compound & symmetry & case & functional & result \\
\hline
1T-hafnium diselenide & - & two-dimensional crystal, 4 layers & r2SCAN+rVV10 & cleavage energy 0.3 J/m2 \\
PbLi$_{2}$F$_{4}$ & I422 & - & HSE & calculated band gap 5.5 eV \\